| compound | symmetry | functional | result |
|---|---|---|---|
| Al3Cu2NiScY2 | Amm2 | DFT (r2SCAN) | interband ε_2 at 3 eV 12; interband ε_2 at 5 eV 7.2 |
| Ir2PdZn9 | P4/mmm | DFT (r2SCAN) | interband ε_2 at 0.5 eV 145; interband ε_2 at 0.75 eV 70; interband ε_2 at 1 eV 39; interband ε_2 at 1.25 eV 21; interband ε_2 at 1.5 eV 12; interband ε_2 at 2 eV 7.3 |
| ordered Ba0.5Sr0.5PdP | P-3m1 | DFT (r2SCAN) | interband ε_2 at 3 eV 4.1; interband ε_2 at 5 eV 6.0 |
| Np2Ir3Zn | R-3m | DFT (r2SCAN) | interband ε_2 at 3 eV 21; interband ε_2 at 5 eV 9.3 |
| Cu2GaZn8 | C2/m | DFT (r2SCAN) | interband ε_2 at 3 eV 11; interband ε_2 at 5 eV 3.1 |
| Mg5Rh6Sc | Cmmm | DFT (r2SCAN) | interband ε_2 at 3 eV 8.7; interband ε_2 at 5 eV 7.4 |
| RhPt2Zn6 | C2/m | DFT (r2SCAN) | interband ε_2 at 0.5 eV 82; interband ε_2 at 0.75 eV 37; interband ε_2 at 1 eV 27; interband ε_2 at 1.25 eV 25; interband ε_2 at 1.5 eV 20; interband ε_2 at 2 eV 16 |
| Al10Fe2Hf | Cmcm | DFT (r2SCAN) | interband ε_2 at 0.5 eV 57; interband ε_2 at 0.75 eV 59; interband ε_2 at 1 eV 41; interband ε_2 at 1.25 eV 34; interband ε_2 at 1.5 eV 35; interband ε_2 at 2 eV 29 |